{"compound": "SrCaMgP2 (010) surface", "space_group": "No. 36", "method": "r2SCAN", "γ_surf [J/m2]": 0.94}
{"compound": "SrNbIr (100) surface", "space_group": "No. 129", "system": "film 9.1 angstroms in thickness", "method": "r2SCAN+D3(BJ)", "γ_surf [J/m2]": 1.62}
{"compound": "hcp ruthenium metal (10-10) surface", "system": "top layer Ru, then Ru", "method": "r2SCAN", "γ_surf [J/m2]": 3.19}
{"compound": "Cs3BI6 (01-12) surface", "space_group": "No. 143", "method": "r2SCAN", "remark": "perhaps lowered by a distortion", "γ_surf [J/m2]": 0.09}